The (11-20) surface of hexagonal AgLa3S7Si (space group #173) (outermost layer La, subsurface S, La and 2 S) was studied in r²SCAN, where its occupied surface-state energy referenced to the valence band top equals 0.72 eV, its unoccupied surface-state depth (E_c − E_ss) equals 0.31 eV and its scalar surface stress ½ Tr f (positive if tensile) equals 0.4 N/m.